{"formula": "V2CSb", "sg": "P63/mmc", "case": "121Sb Mössbauer spectrum", "xc": "r2SCAN", "δ_IS (Sb, rel. to InSb) [mm/s]": -0.03, "Sb quadrupole coupling constant [mm/s]": 11.46, "principal EFG component V_zz at the Sb site [×10²¹ V/m²]": -26.1, "antimony electric field gradient (EFG) asymmetry parameter": 0.00}
{"formula": "rock-salt strontia", "xc": "r2SCAN", "temperature coefficient of the conduction band edge at 300 K (fixed lattice) [meV/K]": -0.06, "zero-point renormalization of the conduction band minimum at fixed lattice parameters [meV]": -124, "CB edge energy shift ΔE_c at 300 K excluding lattice expansion [meV]": -125}
{"formula": "YPd6Sn", "sg": "P4/mmm, No. 123", "xc": "r2SCAN", "interband imaginary permittivity ε″ at 3 eV": 15, "interband imaginary permittivity ε″ at 5 eV": 8.3}
{"formula": "La5Nb2O12", "sg": "C2/m, No. 12", "xc": "r2SCAN", "magnetization M [μB/atom]": 0.0}
{"formula": "CdSiBi2", "sg": "I-42d, No. 122", "case": "+2% [100] uniaxial strain", "xc": "r2SCAN", "c-axis lattice parameter [angstrom]": 12.33, "density [g/cm^3]": 6.856, "⟨d_NN⟩ [angstrom]": 2.755, "min. Cd–1NN distance [angstrom]": 2.909, "longest Cd bond length in the first coordination shell [angstrom]": 2.911, "mean ε_trans [%]": -0.734}
{"formula": "USb2O6", "sg": "C2/m, No. 12", "case": "valence-band holes", "xc": "HSE06+SOC", "peak τ-scaled power factor σS²/τ at 300 K [×10¹⁰ W/(m K² s)]": 4.4, "peak τ-scaled power factor σS²/τ at 600 K [×10¹⁰ W/(m K² s)]": 12, "peak τ-scaled power factor σS²/τ at 900 K [×10¹⁰ W/(m K² s)]": 20}
{"formula": "caesium ruthenate", "sg": "Pnma, No. 62", "xc": "r2SCAN", "ω_max [cm^-1]": 847, "ω_LO,max at Γ [cm^-1]": 847, "phonon band center [cm^-1]": 250, "first-moment Debye temperature [K]": 479, "largest frequency gap in the phonon band structure [cm^-1]": 486, "zero-point vibrational energy [meV per atom]": 46.5}
{"formula": "Cr2UTcO8", "sg": "Cmmm, No. 65", "xc": "r2SCAN+U", "atomic volume [Å³ per atom]": 11}